[r2SCAN] PtTi3O (I4/mcm, no. 140): magnetic moment per atom = 0.2 μB per atom
[r2SCAN] IrY2Ge2 (C2/m, no. 12): density ρ = 8.26 g/cc, ΔE vs. competing phases = -8 meV/atom, energy of cohesion = 5.64 eV/atom, electronic density of states at the Fermi level N(EF) = 0.40 per eV per atom